rev-vdW-DF2 run on Sb2S2Te in R3m finished: density = 5.410 g/cm³, mean distance to the nearest neighbour = 2.846 Å, lattice constant a = 4.045 Å, lattice constant c = 28.29 Å, shortest distance from Sb to another atom = 2.720 Å
r²SCAN run on CaPtIn2 in Cmcm finished: density = 8.52 g/cm³, energy above competing phases = -52 meV/atom, cohesive energy = 3.96 eV/atom, states at Fermi level = 0.40 per eV per atom